Calculated properties

- rhombohedral ordered ZnS₀.₅Te₀.₅ (No. 160), uniaxially strained by -1.5% along [0001]: PET-MAD-S 1.6 (machine-learned potential) atomic volume 23.8 Å³/atom